{"compound": "HgCdSnS4", "space_group": "No. 82", "method": "HSE06", "computed band gap [eV]": 2.01}
{"compound": "(130)-oriented Sc5Rh2In4 surface", "space_group": "No. 55", "method": "r2SCAN", "surface energy [J/m2]": 1.40}
{"compound": "(001)-oriented ordered SrZr0.5Ti0.5O3 surface", "space_group": "No. 87", "system": "terminated by Sr2O2 over ZrTiO4, from the bulk band edges", "method": "r2SCAN", "surface electron affinity [eV]": 0.92}
{"compound": "crystalline Al3W on an a-HfO2 substrate", "method": "r2SCAN with HSE06 band edges", "remark": "a learned potential made the glass; doubtful", "hole barrier [eV]": 4.182}